{"formula": "CeRb3Sb2Te6", "sg": "#12", "xc": "r²SCAN+rVV10", "net moment [μB per atom]": 0.08}
{"formula": "NiMgAg2F6", "sg": "#225", "xc": "r²SCAN+U", "net moment [μB per atom]": 0.00}
{"formula": "GaCr2", "sg": "#139", "xc": "r2SCAN meta-GGA", "net moment [μB per atom]": 0.00}
{"formula": "Mo3Nb", "sg": "#71", "xc": "r2SCAN meta-GGA", "net moment [μB per atom]": 0.00}
{"formula": "Rb5Hg2F12", "sg": "C2/m", "xc": "r2SCAN meta-GGA", "net moment [μB per atom]": 0.16}
{"formula": "Mn3Si (trimanganese silicide)", "sg": "#223", "xc": "r2SCAN meta-GGA", "net moment [μB per atom]": 1.25}
{"formula": "V5W3Re10Al2", "sg": "I4/mmm", "xc": "r2SCAN meta-GGA", "net moment [μB per atom]": 0.00}
{"formula": "CrZrP", "sg": "#62", "xc": "r2SCAN meta-GGA", "net moment [μB per atom]": 0.00}
{"formula": "InZnNS", "sg": "#31", "xc": "r²SCAN+rVV10", "net moment [μB per atom]": 0.00}
{"formula": "Al2Se3 (aluminum selenide)", "sg": "#10", "xc": "r²SCAN+rVV10", "net moment [μB per atom]": 0.00}
{"formula": "AuAgCe2Ge2", "sg": "#156", "case": "superlattice period 1 + 1", "xc": "HSE06 hybrid DFT", "net moment [μB per atom]": 0.34}
{"formula": "Co2B2O5 (cobalt pyroborate)", "sg": "#2", "xc": "r²SCAN+U", "net moment [μB per atom]": 0.00}